DFT results

At the r²SCAN+rVV10 with HSE06 band edges level, P63/mmc InGaO3(0001) on F-43m BAs(111)B shows a valence-band edge of InGaO3 above that of BAs of -3.77 eV and a conduction-band edge of InGaO3 above that of BAs of -2.22 eV.
At the r²SCAN+rVV10 with HSE06 band edges level, I4/mmm Ba2HfS4(110) on I-42d CuInSe2(101) shows a valence-band edge of Ba2HfS4 above that of CuInSe2 of -1.19 eV and a conduction-band edge of Ba2HfS4 above that of CuInSe2 of -0.313 eV.